Calculated properties

Compound & Symmetry & Method & Unit cell volume (Z = 4) [Å³] \\
\hline
BaMgBeF6 (barium magnesium beryllium fluoride) & F-43m, no. 216 & r²SCAN & 446.0 \\